First-principles data

| Compound | Space group | System | Theory | Remark | Result |
|---|---|---|---|---|---|
| MgTa2O6 | P42/mnm | - | G₀W₀@r2SCAN | - | theoretical E_g,dir − E_g (G0W0, no excitonic effects) 0.05 eV |
| rhombohedral Ba2LaRuO6 | R-3 | +2% uniaxial strain along [0001] | DFT-HSE06 | not the ground state | lowest zone-center optical phonon frequency (negative if imaginary) -37.09 cm⁻¹ |
| monoclinic BaGa2Ge2O8 | P21/c | potassium-for-barium substitution (KBa) | r2SCAN with HSE06 band edges | further charges may be stable | zero-phonon transition energy for electron capture by the q = 0 defect 3.71 eV; relaxation energy for electron capture in charge state 0 1.24 eV; average phonon energy ⟨ħω⟩ for electron trapping at a defect of charge 0 58 meV; lower bound on the HR factor for electron capture at charge 0 21.2; classical barrier for nonradiative electron capture in the 0 charge state 1.24 eV; E_em (radiative e⁻ capture, initial charge 0) 2.48 eV |
| triclinic Sm3(BO3)S3 | P-1 | - | DFT-r2SCAN | - | second-order elastic constant C24 -13.4 GPa; second-order elastic constant C25 7.6 GPa; second-order elastic constant C26 4.5 GPa; second-order elastic constant C34 -1.3 GPa; second-order elastic constant C35 5.3 GPa; second-order elastic constant C36 -3.4 GPa |